We ran r2SCAN on Sc6Ru2Bi in Immm and found that its unit-cell volume is 785.5 Å³ and its number of formula units Z is 4.
We ran GFN1-xTB (tight binding) on Ga4PAs2Sb in Pmm2 and found that its unit-cell volume is 198.4 Å³ and its number of atoms in the cell is 8.
We ran r2SCAN on HfNb2VC4 in I4/mmm and found that its unit-cell volume is 176.5 Å³, its number of atoms in the cell is 16 and its volume per atom is 11.03 Å³.
When WMoPtAl9 in P312 is calculated with MACE-MPA-0 (machine-learned potential), the unit-cell volume is 181.5 Å³ and the number of atoms in the cell is 12.
When Fe2NbVO6 in R3 is calculated with r2SCAN, the unit-cell volume (hexagonal axes, 30 atoms) is 317.1 Å³.
When ZnY2Se4 in I-42m is calculated with PBE, the unit-cell volume is 392.8 Å³, the number of formula units Z is 2 and the volume per atom is 28.06 Å³.
When HgCdTeSe in R3m is calculated with r²SCAN+rVV10, the unit-cell volume (hexagonal axes) is 379.2 Å³ and the number of formula units Z is 3.
When Sc3TaN4 in Cmmm is calculated with r2SCAN, the unit-cell volume (16 atoms) is 176.3 Å³.
When NaLi2BiI6 in R3 is calculated with AM05, the unit-cell volume (hexagonal axes, 30 atoms) is 1078 Å³.
When Ge5SSe4 in I4/m is calculated with r2SCAN, the unit-cell volume (20 atoms) is 432.7 Å³ and the volume per atom is 21.64 Å³.
We ran MS2 on LaAgZn2 in F-43m and found that its unit-cell volume is 326.7 Å³, its number of formula units Z is 4 and its volume per atom is 20.42 Å³.
We ran PET-OMat-S (machine-learned potential) on Sn5SiGe6 in P31m and found that its unit-cell volume (12 atoms) is 341.1 Å³.
We ran r2SCAN on Cd3Hg3Se5Te in P3m1 and found that its unit-cell volume (Z = 1) is 362.4 Å³ and its volume per atom is 30.20 Å³.
We ran PET-OMat-S (machine-learned potential) on YPd5Al2 in I4/mmm and found that its unit-cell volume is 257.2 Å³ and its number of formula units Z is 2.
When YSi2 in C2/m is calculated with PBEsol, the unit-cell volume is 230.3 Å³ and the number of atoms in the cell is 12.
When Th3Ir2Ga2 in Immm is calculated with r²SCANh, the unit-cell volume is 324.0 Å³ and the number of formula units Z is 2.
We ran r2SCAN on Ca3TlGe in Cmcm and found that its unit-cell volume (Z = 4) is 592.4 Å³.
We ran PET-OMat-S (machine-learned potential) on Mg4CoPd2Ag in R-3m (remark: not the ground state) and found that its unit-cell volume (hexagonal axes) is 389.4 Å³, its number of atoms in the cell is 24 and its volume per atom is 16.23 Å³.
When Mn2FePt9 in P-3m1 is calculated with HISS, the unit-cell volume is 178.7 Å³ and the number of atoms in the cell is 12.
When WNi15Al4 in P4/mmm is calculated with r2SCAN, the unit-cell volume (Z = 1) is 221.8 Å³ and the volume per atom is 11.09 Å³.
We ran PBEsol on Sc2S in P6_3/mmc and found that its unit-cell volume (6 atoms) is 120.7 Å³.
We ran PBE on LiPt in P2_13 and found that its unit-cell volume is 108.5 Å³ and its number of formula units Z is 4.
We ran r2SCAN on La2MgGe2 in P4/mbm and found that its unit-cell volume is 261.5 Å³ and its number of atoms in the cell is 10.
We ran r2SCAN on In4NAs2Sb in Pmm2 and found that its unit-cell volume is 208.9 Å³ and its number of formula units Z is 1.
We ran r²SCANh on LaB4 in P4/mbm and found that its unit-cell volume is 223.8 Å³ and its number of atoms in the cell is 20.
We ran HSE06 on BaPdF6 in Fm-3m and found that its unit-cell volume (32 atoms) is 712.0 Å³.
We ran HSE06 on Mg5PdIn in P4/mmm and found that its unit-cell volume (Z = 1) is 148.8 Å³.
We ran PBEsol on NbSi3C4 in R3m and found that its unit-cell volume (hexagonal axes) is 270.0 Å³ and its number of formula units Z is 3.
We ran r²SCAN+rVV10 on VMo2TaSe8 in P3m1 and found that its unit-cell volume (Z = 1) is 253.8 Å³.
When rock-salt ZrN in Fm-3m is calculated with HSEsol, the unit-cell volume is 93.36 Å³ and the number of formula units Z is 4.
When LiSbO2 in C2/c is calculated with SevenNet-l3i5 (machine-learned potential), the unit-cell volume is 203.0 Å³, the number of atoms in the cell is 16 and the volume per atom is 12.69 Å³.
We ran HSE06+D3(BJ) on Pd3TeS3Se2 in P3m1 and found that its unit-cell volume (9 atoms) is 160.4 Å³.